Calculated properties

[r²SCAN] Ti₄AlN₃ (P6₃/mmc, no. 194), (101̄0)-oriented surface: r²SCAN adsorption energy of O = -2.745 eV